Computed values

HSE06 + SOC gives tungsten molybdenum selenide (WMo2Se6) in P3m1 an undoped Seebeck coefficient α at 900 K (scattering rate ∝ DOS) of 617 uV/K.

HSE06 + SOC predicts that Ba8As5F in I-4 has an undoped Seebeck coefficient α at 900 K (scattering rate ∝ DOS) of -650 uV/K.